DFT results

When the titanium tin nitride Ti3SnN (space group No. 221) (partner: MgO(001)) is calculated with r2SCAN+rVV10, the work of adhesion to MgO(001) by r2SCAN+rVV10 is 2.49 J/m² and the wetting ratio with MgO(001) by r2SCAN+rVV10 is 0.74.